C6H6CaCl2N2O (Pc) by r²SCAN+rVV10 → elastic constant (C11) 26.3 GPa, elastic constant (C12) 10.2 GPa, elastic constant (C13) 6.8 GPa, elastic constant (C22) 34.7 GPa, elastic constant (C23) 15.2 GPa, elastic constant (C33) 22.2 GPa
AgMgF4 (P21/c) by r2SCAN → mean spins with what they induce (Ag) 1 μB
Ca2Pd4Sb3 (Cmce) by r2SCAN → unscreened plasma energy of free electrons 3.36 eV, least unscreened plasma energy over polarisations 3.13 eV, lowest plasmon 12.29 eV, plasmonic quality −ε1/ε2 at 633 nm 0.27, sunlight absorbed by an opaque piece 42 %, daylight through a 10 nm film 41 %
tetragonal ZrO2(001) with a Li(100) overlayer, coincidence cell 4 by r²SCAN+rVV10 (remark: this method failed a lab check: work of separation) → work of separation 1.23 J/m²
NiGaV3Se8 (R3m), (01-12) slab, terminated by 4 Se, with 2 V beneath by r2SCAN → work function 5.25 eV
RbNaPoCl6 (P312) by HSE06 → calculated band gap 4.60 eV
hexagonal ZrO, platinum on the zirconium site (3-fold site), doped with 11.1% platinum by HSE06 → density of states within about 0.4 eV of the Fermi level 0.110 states/eV per atom
ZrIr3(100) with a HfN(100) overlayer by r²SCAN+rVV10 → shortest distance across 2.32 Å, contact potential -2.29 eV
HfTiV2N4 (Pmm2), +1.6% uniaxial strain along [001] by GFN1-xTB (tight binding) → energy relative to the unstrained cell 1.950 meV/atom, uniaxial stress, positive in tension 3.437 GPa
GeTeO5 (C2/c), temperature: 300, grain: 20 by Boltzmann equation in r²SCAN → mean lattice thermal conductivity at 300 K by the Boltzmann equation in r2SCAN 12.81 W/(m K), lattice thermal conductivity in its worst direction at 300 K by the Boltzmann equation in r2SCAN 10.17 W/(m K), ratio of the best direction's lattice thermal conductivity to the worst's at 300 K by the Boltzmann equation in r2SCAN 1.76, mean width of the phonons, as a share of their frequency, at 300 K by the Boltzmann equation in r2SCAN 1.23 %, share of the lattice thermal conductivity that is tunnelling between modes at 300 K by the Boltzmann equation in r2SCAN 1.82 %, mean lattice thermal conductivity in r2SCAN at 300 K in grains of 20 nm 4 W/(m K)
CaPt4P6 (R-3), elements: metals by r2SCAN → energy of the cheapest swap of two unlike atoms 6.03 eV
ScPO4(110) with a TiSb2(110) overlayer by r²SCAN+rVV10 → shortest distance across 2.15 Å, interface dipole 0.34 eV
CaAgAs(10-10) with an Ag2O3(110) overlayer by r²SCAN+rVV10 → work of separation 4.01 J/m², shortest distance across 1.75 Å, interface dipole 2.74 eV
PrB3O6 (C2/c) by r2SCAN → formation energy -2.95 eV per atom
MgPdAuZn (F-43m), (1 1 0) slab, 8.8-Å-thick slab by PBEsol → surface energy 1.13 J/m²
LiPtGa2 (Fm-3m) by r2SCAN → interband ε2 (0.5 eV) 30, interband ε2 (0.75 eV) 18, interband ε2 (1 eV) 15, interband ε2 (1.25 eV) 14, interband ε2 (1.5 eV) 12, interband ε2 (2 eV) 9.2
P21/c Pb2O3(10-2) on P3221 SiO2(10-10) by r²SCAN+rVV10 → shortest distance across 1.63 Å
bixbyite In2O3 (Ia-3), pair made of germanium on the indium site and zinc on the indium site by r2SCAN → binding energy (positive if they attract) (Ge_In(+1) + Zn_In(0) → Ge_In–Zn_In(+1)) 0.15 eV, binding energy (positive if they attract) (Ge_In(+1) + Zn_In(-1) → Ge_In–Zn_In(0)) 0.48 eV
ZrS2 (R-3m) by HSE06 + spin-orbit coupling → undoped conductivity over relaxation time (900 K) 0.00073 ×10¹⁸ per Ω m s
rutile-type CaCl2, (1 1 0) slab, Cl-terminated, with Ca2Cl2 beneath, from the bulk band edges by HSE06 → surface electron affinity 1.94 eV
HgCd3Te4 (P-43m), (1 0 0) slab by r²SCAN+rVV10 → surface energy 0.44 J/m²
CrZr2S4 (C2/m) by PBEsol → resistivity at 300 K 140.0 μΩ cm
Cu6InGe (Pmm2) by r2SCAN → wavelength (dip in reflectance) 580 nm, reflectance (dip in reflectance) 45 %
C18H15Br2NO2 (Pc) by HSE06 → calculated least direct gap 3.12 eV, calculated band gap with spin-orbit coupling 3.05 eV